First-principles data

1. K2Mg(H2P2O7)2·2H2O (P-1), electrons: r2SCAN + spin-orbit coupling Seebeck coefficient at 600 K and a carrier concentration of 1e+18 cm⁻³ -501 μV K⁻¹, Seebeck coefficient at 600 K and a carrier concentration of 1e+19 cm⁻³ -305 μV K⁻¹, Seebeck coefficient at 600 K and a carrier concentration of 1e+20 cm⁻³ -129 μV K⁻¹
2. Rb$_2$PtAs$_2$ (Cmcm), n-type carriers: r2SCAN + spin-orbit coupling (remark: The undoped crystal's own electrons and holes change the coefficient by 10 μV/K or more up to 10¹⁹ per cm³ at 600 K and up to 10²⁰ at 900 K, and the second set's often at heavier doping and lower temperature too. Those values hang on the gap, and on giving electrons and holes the same relaxation time. r2SCAN usually makes a gap too narrow) Seebeck coefficient at 600 K and a carrier concentration of 1e+18 cm⁻³ -214 μV K⁻¹, Seebeck coefficient at 600 K and a carrier concentration of 1e+19 cm⁻³ -480 μV K⁻¹, Seebeck coefficient at 600 K and a carrier concentration of 1e+20 cm⁻³ -308 μV K⁻¹, Seebeck coefficient at 600 K and a carrier concentration of 1e+21 cm⁻³ -116 μV K⁻¹
3. InTiF$_5$ (Immm), hole carriers: HSE06 + spin-orbit coupling Seebeck coefficient at 600 K and a carrier concentration of 1e+18 cm⁻³ 668 μV K⁻¹, Seebeck coefficient at 600 K and a carrier concentration of 1e+19 cm⁻³ 470 μV K⁻¹, Seebeck coefficient at 600 K and a carrier concentration of 1e+20 cm⁻³ 276 μV K⁻¹, Seebeck coefficient at 600 K and a carrier concentration of 1e+21 cm⁻³ 104 μV K⁻¹
4. lithium magnesium orthosilicate (P2$_1$/c), hole carriers: r2SCAN + spin-orbit coupling (remark: The holes are so heavy that they may hop rather than move in bands, which the calculation assumes) Seebeck coefficient at 600 K and a carrier concentration of 1e+18 cm⁻³ 814 μV K⁻¹, Seebeck coefficient at 600 K and a carrier concentration of 1e+19 cm⁻³ 615 μV K⁻¹, Seebeck coefficient at 600 K and a carrier concentration of 1e+20 cm⁻³ 417 μV K⁻¹, Seebeck coefficient at 600 K and a carrier concentration of 1e+21 cm⁻³ 218 μV K⁻¹
5. Ca2NH (Fd-3m), electrons: HSE06 + spin-orbit coupling Seebeck coefficient at 600 K and a carrier concentration of 1e+18 cm⁻³ -621 μV K⁻¹, Seebeck coefficient at 600 K and a carrier concentration of 1e+19 cm⁻³ -423 μV K⁻¹, Seebeck coefficient at 600 K and a carrier concentration of 1e+20 cm⁻³ -232 μV K⁻¹, Seebeck coefficient at 600 K and a carrier concentration of 1e+21 cm⁻³ -91 μV K⁻¹
6. Mg3BN3 (P4/mmm), holes: r2SCAN + spin-orbit coupling (remark: The undoped crystal's own electrons and holes change the coefficient by 10 μV/K or more up to 10¹⁸ per cm³ at 600 K and up to 10¹⁹ at 900 K, and the second set's often at heavier doping and lower temperature too. Those values, of which some even have their sign reversed, hang on the gap, and on giving electrons and holes the same relaxation time. r2SCAN usually makes a gap too narrow. HSE06 gives these bands a gap of 1.26 eV) Seebeck coefficient at 600 K and a carrier concentration of 1e+18 cm⁻³ 642 μV K⁻¹, Seebeck coefficient at 600 K and a carrier concentration of 1e+19 cm⁻³ 578 μV K⁻¹, Seebeck coefficient at 600 K and a carrier concentration of 1e+20 cm⁻³ 381 μV K⁻¹, Seebeck coefficient at 600 K and a carrier concentration of 1e+21 cm⁻³ 186 μV K⁻¹
7. rock-salt muriate of potash (Fm$\bar{3}$m), hole carriers: r2SCAN + spin-orbit coupling Seebeck coefficient at 600 K and a carrier concentration of 1e+18 cm⁻³ 819 μV K⁻¹, Seebeck coefficient at 600 K and a carrier concentration of 1e+19 cm⁻³ 621 μV K⁻¹, Seebeck coefficient at 600 K and a carrier concentration of 1e+20 cm⁻³ 424 μV K⁻¹, Seebeck coefficient at 600 K and a carrier concentration of 1e+21 cm⁻³ 238 μV K⁻¹
8. stannous telluride (Pnma), hole carriers: r2SCAN + spin-orbit coupling (remark: The undoped crystal's own electrons and holes change the coefficient by 10 μV/K or more up to 10¹⁸ per cm³ at 300 K, up to 10¹⁹ at 600 K and up to 10²⁰ at 900 K, and the second set's often at heavier doping and lower temperature too. Those values, of which some even have their sign reversed, hang on the gap, and on giving electrons and holes the same relaxation time. r2SCAN usually makes a gap too narrow. HSE06 gives these bands a gap of 0.37 eV) Seebeck coefficient at 600 K and a carrier concentration of 1e+18 cm⁻³ -38 μV K⁻¹, Seebeck coefficient at 600 K and a carrier concentration of 1e+19 cm⁻³ 193 μV K⁻¹, Seebeck coefficient at 600 K and a carrier concentration of 1e+20 cm⁻³ 126 μV K⁻¹, Seebeck coefficient at 600 K and a carrier concentration of 1e+21 cm⁻³ 43 μV K⁻¹
9. K2NaGaP2 (Ibam), holes: HSE06 + spin-orbit coupling Seebeck coefficient at 600 K and a carrier concentration of 1e+18 cm⁻³ 765 μV K⁻¹, Seebeck coefficient at 600 K and a carrier concentration of 1e+19 cm⁻³ 566 μV K⁻¹, Seebeck coefficient at 600 K and a carrier concentration of 1e+20 cm⁻³ 370 μV K⁻¹, Seebeck coefficient at 600 K and a carrier concentration of 1e+21 cm⁻³ 183 μV K⁻¹
10. Y3InO6 (Cmc21), electrons: r2SCAN + spin-orbit coupling Seebeck coefficient at 600 K and a carrier concentration of 1e+18 cm⁻³ -494 μV K⁻¹, Seebeck coefficient at 600 K and a carrier concentration of 1e+19 cm⁻³ -299 μV K⁻¹, Seebeck coefficient at 600 K and a carrier concentration of 1e+20 cm⁻³ -126 μV K⁻¹
11. lithium aluminum molybdate (P$\bar{1}$), n-type carriers: r2SCAN + spin-orbit coupling (remark: The electrons are so heavy that they may hop rather than move in bands, which the calculation assumes) Seebeck coefficient at 600 K and a carrier concentration of 1e+18 cm⁻³ -800 μV K⁻¹, Seebeck coefficient at 600 K and a carrier concentration of 1e+19 cm⁻³ -602 μV K⁻¹, Seebeck coefficient at 600 K and a carrier concentration of 1e+20 cm⁻³ -404 μV K⁻¹, Seebeck coefficient at 600 K and a carrier concentration of 1e+21 cm⁻³ -207 μV K⁻¹
12. CaC2-type barium dioxide, n-type carriers: r2SCAN + spin-orbit coupling Seebeck coefficient at 600 K and a carrier concentration of 1e+18 cm⁻³ -530 μV K⁻¹, Seebeck coefficient at 600 K and a carrier concentration of 1e+19 cm⁻³ -334 μV K⁻¹, Seebeck coefficient at 600 K and a carrier concentration of 1e+20 cm⁻³ -152 μV K⁻¹
13. Cu$_2$InAlSe$_4$ (I$\bar{4}$2m), n-type carriers: r2SCAN + spin-orbit coupling (remark: The undoped crystal's own electrons and holes change the coefficient by 10 μV/K or more up to 10¹⁸ per cm³ at 600 K and up to 10¹⁹ at 900 K, and the second set's often at heavier doping and lower temperature too. Those values hang on the gap, and on giving electrons and holes the same relaxation time. r2SCAN usually makes a gap too narrow. HSE06 gives these bands a gap of 1.14 eV) Seebeck coefficient at 600 K and a carrier concentration of 1e+18 cm⁻³ -277 μV K⁻¹, Seebeck coefficient at 600 K and a carrier concentration of 1e+19 cm⁻³ -136 μV K⁻¹, Seebeck coefficient at 600 K and a carrier concentration of 1e+20 cm⁻³ -66 μV K⁻¹
14. zirconium titanate (I4$_1$/a), n-type carriers: r2SCAN + spin-orbit coupling Seebeck coefficient at 600 K and a carrier concentration of 1e+18 cm⁻³ -801 μV K⁻¹, Seebeck coefficient at 600 K and a carrier concentration of 1e+19 cm⁻³ -603 μV K⁻¹, Seebeck coefficient at 600 K and a carrier concentration of 1e+20 cm⁻³ -405 μV K⁻¹, Seebeck coefficient at 600 K and a carrier concentration of 1e+21 cm⁻³ -209 μV K⁻¹
15. TeSe$_2$O$_6$ (P2$_1$/c), hole carriers: r2SCAN + spin-orbit coupling Seebeck coefficient at 600 K and a carrier concentration of 1e+18 cm⁻³ 616 μV K⁻¹, Seebeck coefficient at 600 K and a carrier concentration of 1e+19 cm⁻³ 419 μV K⁻¹, Seebeck coefficient at 600 K and a carrier concentration of 1e+20 cm⁻³ 227 μV K⁻¹, Seebeck coefficient at 600 K and a carrier concentration of 1e+21 cm⁻³ 68 μV K⁻¹
16. CuNbS3 (Pnma), electrons: r2SCAN + spin-orbit coupling (remark: The undoped crystal's own electrons and holes change the coefficient by 10 μV/K or more up to 10¹⁹ per cm³ at 600 K and up to 10²⁰ at 900 K, and the second set's often at heavier doping and lower temperature too. Those values, of which some even have their sign reversed, hang on the gap, and on giving electrons and holes the same relaxation time. r2SCAN usually makes a gap too narrow) Seebeck coefficient at 600 K and a carrier concentration of 1e+19 cm⁻³ -410 μV K⁻¹, Seebeck coefficient at 600 K and a carrier concentration of 1e+20 cm⁻³ -317 μV K⁻¹, Seebeck coefficient at 600 K and a carrier concentration of 1e+21 cm⁻³ -132 μV K⁻¹